formula  symmetry  functional  result
monoclinic sodium aluminum chromium oxide NaAlCr2O8  C2/m, No. 12  r2SCAN meta-GGA  nearest-neighbour Cr–O distance 1.59 Å; nearest-neighbour Al–O distance 1.88 Å; nearest-neighbour Na–O distance 2.43 Å
tetragonal intermetallic In14SnBi  P4/mmm, No. 123  r2SCAN meta-GGA  nearest-neighbour spacing d(In–In) 3.23 Å; nearest-neighbour In–Bi distance 3.25 Å; nearest-neighbour In–Sn distance 3.25 Å
orthorhombic intermetallic Nb11Co4Ir9  Cmmm, No. 65  r2SCAN meta-GGA  nearest-neighbour Nb–Co distance 2.49 Å; nearest-neighbour Nb–Ir distance 2.62 Å; nearest-neighbour Co–Ir distance 2.64 Å; nearest-neighbour spacing d(Nb–Nb) 2.69 Å
hexagonal intermetallic Ti3Ni2Au3  P-62m, No. 189  r2SCAN meta-GGA  nearest-neighbour Ti–Ni distance 2.55 Å; nearest-neighbour Ni–Au distance 2.61 Å
orthorhombic intermetallic Zr6SnBi  Amm2, No. 38  r2SCAN meta-GGA  nearest-neighbour spacing d(Zr–Zr) 2.97 Å; nearest-neighbour Zr–Sn distance 3.03 Å; nearest-neighbour Zr–Bi distance 3.04 Å
LaMg4Zn  P-62m  r2SCAN meta-GGA  nearest-neighbour Mg–Zn distance 2.68 Å; nearest-neighbour La–Zn distance 3.15 Å
monoclinic indium neptunium chloride In5Np2Cl12  C2/m, No. 12  r2SCAN+U  nearest-neighbour In–Cl distance 2.73 Å; nearest-neighbour Np–Cl distance 2.81 Å
monoclinic C8H9F2N3O4  P21, No. 4  r2SCAN+rVV10  nearest-neighbour H–O distance 0.97 Å; nearest-neighbour H–N distance 1.03 Å; nearest-neighbour C–H distance 1.08 Å; nearest-neighbour C–O distance 1.22 Å; nearest-neighbour C–N distance 1.29 Å; nearest-neighbour spacing d(N–N) 1.34 Å
CaLa7Mn8O24  Pm-3m  r2SCAN+U  nearest-neighbour Mn–O distance 1.94 Å; nearest-neighbour La–O distance 2.71 Å; nearest-neighbour Ca–O distance 2.79 Å
orthorhombic barium manganese protactinium sulfide Ba2MnPaS5  Cmc21, No. 36  r2SCAN+rVV10  nearest-neighbour Mn–S distance 2.32 Å; nearest-neighbour Pa–S distance 2.66 Å; nearest-neighbour Ba–S distance 3.07 Å
tetragonal intermetallic WMo6  I4/mmm, No. 139  r2SCAN meta-GGA  nearest-neighbour spacing d(Mo–Mo) 2.73 Å; nearest-neighbour W–Mo distance 2.73 Å
rhombohedral strontium rhodium oxide Sr4RhO6  R-3c, No. 167  r2SCAN meta-GGA  nearest-neighbour Rh–O distance 2.05 Å; nearest-neighbour Sr–O distance 2.45 Å
NH4LiSO4  Pna21  r2SCAN meta-GGA  nearest-neighbour N–H distance 1.02 Å; nearest-neighbour S–O distance 1.47 Å; nearest-neighbour Li–O distance 1.90 Å
orthorhombic MgTe2 (magnesium ditelluride)  Pnnm, No. 58  r2SCAN+rVV10  nearest-neighbour spacing d(Te–Te) 2.76 Å; nearest-neighbour Mg–Te distance 2.92 Å
triclinic C14H14F6N2O6S2  P-1, No. 2  r2SCAN+rVV10  nearest-neighbour H–N distance 1.04 Å; nearest-neighbour C–H distance 1.08 Å; nearest-neighbour C–F distance 1.34 Å; nearest-neighbour C–N distance 1.34 Å; nearest-neighbour spacing d(C–C) 1.37 Å; nearest-neighbour O–S distance 1.45 Å
triclinic sodium iron bromide NaFe2Br8  P-1, No. 2  r2SCAN+U+rVV10  nearest-neighbour Fe–Br distance 2.33 Å; nearest-neighbour Na–Br distance 2.93 Å